DFT results

trigonal Na5Ca2SF2 in P-3m1, no. 164 / r2SCAN, harmonic / upper-to-lower edge frequency ratio of the lowest phonon band gap (r2SCAN, 1 if no gap) 1 / zero-point vibrational energy (ZPVE) from the r2SCAN meta-GGA 28.2 meV per atom / r²SCAN-calculated S_vib at 298 K 365 J/(mol K)